Computed values

At the DFT-r2SCAN level, the Ta-Mn-Al compound Ta3Mn4Al [P4/mmm, tetragonal] shows a calculated band gap of 0.0 eV.
At the DFT-r2SCAN level, Mg2Ag3Ga [P2/m] shows a gallium electric field gradient (Vzz) of 1.33 ×10²¹ V/m², a Ga-site field-gradient asymmetry parameter of 0.19, a Ga NQCC (absolute value) of 5.51 MHz and a frequency of the uppermost Ga NQR line of 2.77 MHz.
According to DFT-r2SCAN, thiospinel CuNi2S4 has a bulk modulus B of 110 GPa.
According to band alignment in G0W0 (on r2SCAN's bands), the (2 0 1) face of lithium vanadium molybdenum oxide LiVMoO6 [Cm, monoclinic] has a surface ionisation potential of the most stable crystal face from one-shot GW of 9.53 eV and a surface EA (G0W0) of 4.93 eV.
At the r2SCAN+SOC level, electrons as charge carriers in kesterite Cu2ZnSnSe4 [I-4, tetragonal] (remark: The undoped crystal's own electrons and holes change the coefficient by 10 μV/K or more up to 10¹⁸ per cm³ at 300 K, up to 10¹⁹ at 600 K and up to 10¹⁹ at 900 K, and the second set's often at heavier doping and lower temperature too. Those values hang on the gap, and on giving electrons and holes the same relaxation time. r2SCAN usually makes a gap too narrow. HSE06 gives these bands a gap of 0.75 eV) shows a Seebeck coefficient (1e+18 cm⁻³ doping, 600 K) of -89 uV/K, a Seebeck coefficient (1e+19 cm⁻³ doping, 600 K) of -122 uV/K and a Seebeck coefficient (1e+20 cm⁻³ doping, 600 K) of -109 uV/K.
At the r2SCAN+rVV10 level, Ca3AsP [P2_1/c, monoclinic] shows a C46 of 3.8 GPa.
According to DFT-r2SCAN, NiAs-type AlP has a maximum phonon energy of 57 meV.
At the DFT-r2SCAN level, In2Al5As4Sb3 [R3m, rhombohedral] shows an average volume per atom of 27 Å3/atom.
According to DFT-HSE06, Ga2SiS [I-42d] has a theoretical density of 3.816 g/cm³, a mean nearest-neighbor separation of 2.400 Å, an a of 5.552 Å, a c-axis lattice parameter of 11.27 Å and a mean separation ⟨d⟩ between silicon and its 4 closest neighbors of 2.384 Å.
At the DFT-PBEsol level, the (1 0 0) face of Mg-Zr compound MgZr3 [Pmmn, orthorhombic] (10.3 Å thick film) shows a surface energy γ of 1.6 J m⁻².
At the DFT-r2SCAN level, Sc5TiAg4 [P4/mmm] shows a 3d-projected local density of states at the Fermi level per eV per scandium atom of 0.86, a 3d-projected local density of states at the Fermi level per eV per titanium atom of 0.70 and a 4d-projected local density of states at the Fermi level per eV per silver atom of 0.062.
According to HSE12+SOC, a (100) thin film of sodium thallium bromide Na2Tl3Br5 (with a thickness of about 13 Å, orientation given in the ordered crystal's own axes) has an E_vac − E_CBM of 2.9 eV.
At the DFT-r2SCAN level, SnGe2SiSe8 [P-4, tetragonal] ((100) in-plane biaxial strain of -1%) shows an average volume per atom of 28 Å3/atom.
According to DFT-r2SCAN, the Sc-Ni-Ga compound Sc3NiGa3 [C2/m, monoclinic] has a lightness (L*) of 76, an a* value of 0.00, a CIELAB yellow-blue coordinate b* of 5 and a CIELAB chroma C* of 5.
According to DFT-r2SCAN, the calcium magnesium silicide CaMgSi4 [Immm, orthorhombic] has a theoretical density of 2.52 g/cm³, a signed distance to the hull of all other phases (positive above) of 171 meV per atom, an energy of cohesion of 3.84 eV per atom and a DOS(EF) of 0.28 per eV per atom.
At the DFT-r2SCAN level, the zirconium rhodium iridium boride Zr2Rh4Ir2B [I4/mmm, tetragonal] shows a C11 of 417 GPa, a C12 of 163 GPa, a C13 of 183 GPa, a C33 of 409 GPa, a C44 of 137 GPa and a C66 of 110 GPa.